Calculated properties

LDA run on AgInSr (Imm2), ε_biax = -2.25% in the (001) plane finished: density of states within about 0.2 eV of the Fermi level = 0.638 states/eV per atom
r²SCAN run on Co3Mn2Si (P6_3/mmc), (10-11)-oriented surface finished: surface energy = 2.18 J/m²
r2SCAN+U run on MnSnF4 (P-1) finished: Neel temperature = 22 K, mean field temperature = 37 K, Curie Weiss temperature = -38 K, magnon bandwidth = 3.9 meV, fastest magnon speed = 1.6 km/s, slowest magnon speed = 0.78 km/s
r²SCAN run on RbRa2IrO6 (P21/c) finished: magnetic moment = 0.00 μB per atom
r2SCAN+rVV10 run on PdRh3Se8 (C2/m) finished: volume = 19.5 Å³ per atom
r2SCAN+U run on RbFeF4 (rubidium iron tetrafluoride) (Pmmn) finished: calculated band gap = 3.56 eV
r2SCAN+rVV10 run on ZnIn2Te2Se2 (C2) finished: hole mass (at 2° from a) = 0.14 m_e, hole mass (along b) = 0.83 m_e, hole mass (at 2° from the normal to the ab plane) = 6.2 m_e
HSE run on double perovskite barium holmium niobate finished: electronic permittivity = 4.22, refractive index = 2.05, birefringence = 0.000, reflectance below the gap = 0.119, electronic polarisability = 18.6 Å³ per formula unit
GGA-PBEsol run on BC3Co8 (C2/m) (remark: doubtful: it relaxed to a cell whose proportions differ from the given one's by over 8%) finished: calculated band gap = 0.00 eV
r2SCAN+U run on Ni3O6V2 (P-1) finished: volume = 9.9 Å³ per atom
r²SCAN run on HfS5Y2 (Pnma) finished: distance to the next valence band = 0.11 eV
r2SCAN+rVV10 run on S5Sn4 (I4/m) finished: magnetic moment = 0.00 μB per atom
HSE run on diamond cubic Si (Fd-3m), Sn on Si's site next to interstitial Fe finished: transition level above valence band (+1/0) = 0.86 eV, transition level below conduction band (+1/0) = 0.28 eV
r²SCAN run on AuRhY2 (P4/mmm) finished: volume = 21.5 Å³ per atom
r²SCAN run on EuKS4Si (P2_1) finished: magnetic moment = 0.86 μB per atom
r²SCAN run on AlPO4 (P21) finished: energy above hull = 10 meV/atom, cohesive energy = 5.91 eV/atom, density = 2.20 g/cm³; vs experiment: AlPO4 (phase not stated): density 2.56 g/cm³ (specific gravity)
r²SCAN run on Mn2RhRu (P4/mmm) finished: field gradient Vzz (Mn) = 0.00 ×10²¹ V/m², field gradient Vzz (Ru) = 0.24 ×10²¹ V/m², field gradient's asymmetry (Ru) = 0.00, quadrupole coupling size (Ru) = 2.67 MHz, highest NQR line (Ru) = 0.800 MHz, field gradient Vzz (Rh) = 1.80 ×10²¹ V/m²
r2SCAN+rVV10 run on As4Au2Ba3Zn2 (P-3m1) finished: nearest neighbours (Zn–As) = 2.54 Å, nearest neighbours (Au–As) = 2.57 Å, nearest neighbours (Ba–As) = 3.29 Å
r2SCAN+rVV10 run on In3Se2 (Fdd2), (101)-oriented surface, terminated by a half-occupied layer of In, with Se beneath and, on the other side, In-terminated, with Se, a half-occupied layer of In and Se beneath finished: mean surface energy = 0.48 J/m², mean tensile surface stress averaged over directions = -0.6 N/m
r²SCAN run on Co3Ir (P-6m2) finished: lattice constant a = 2.603 Å, density = 12.84 g/cm³, mean distance to the nearest neighbour = 2.490 Å, mean distance from Ir to its 12 nearest neighbours = 2.604 Å
GGA-PBEsol run on CrMoN4V2 (P3m1), P3m1 configuration, 9% heteroatomic pairs finished: density of states within about 0.4 eV of the Fermi level = 0.462 states/eV per atom
r2SCAN+rVV10 run on ClGdTe (P4/nmm), 155Gd Mössbauer spectroscopy finished: isomer shift against a source in SmPd3 (Gd) = 0.66 mm/s, quadrupole coupling (Gd) = -1.38 mm/s, field gradient Vzz (Gd) = -3.14 ×10²¹ V/m², field gradient's asymmetry (Gd) = 0.01
PET-OMat-S (machine-learned potential) run on CuMnS4Zr (Imma) finished: volume = 19.1 Å³ per atom
SCAN run on HfNiSi2 (Pmn2_1), in the unit cell of NiPtSi2 finished: density of states within about 0.2 eV of the Fermi level = 0.287 states/eV per atom
r²SCAN run on Al4Ba2GaZn3 (P-4m2) finished: colour CIELAB (L*) = 79, colour CIELAB (a*) = 4, colour CIELAB (b*) = -2, colour CIELAB (C*) = 5
r²SCAN run on FeMo3Ta4 (Pmmm) finished: states at the Fermi level = 0.53 per eV per atom
r²SCAN run on arsenopyrite-type AsFeTe finished: largest atomic moment = 1.21 μB, magnetisation = 0.00 T, size of the spin polarisation at Fermi level = 0.00 %, lead of parallel spins over the best other order = -30 meV per magnetic atom
r²SCAN run on HfMoZr (I4mm) finished: sizes of spin moments (with spin-orbit coupling, Hf) = 0.17 μB, sizes of spin moments (with spin-orbit coupling, Zr) = 0.21 μB, net spin moment (with spin-orbit coupling) = 0.69 μB per formula unit
r2SCAN+U+rVV10 run on BiFe2I8 (Cm) finished: magnetic moment = 0.00 μB per atom
r²SCAN run on In2Mg8Rh (Immm) finished: formation energy = -0.20 eV per atom
r2SCAN+U run on Cu2O24P6SbTi3 (R3) finished: nearest neighbours (P–O) = 1.50 Å, nearest neighbours (Ti–O) = 1.90 Å, nearest neighbours (Sb–O) = 1.95 Å, nearest neighbours (Cu–O) = 2.25 Å
r2SCAN with HSE06 band edges run on Ta2Si/BAs(110) (remark: this method failed its lab check) finished: electron barrier = 1.57 eV, hole barrier = 0.19 eV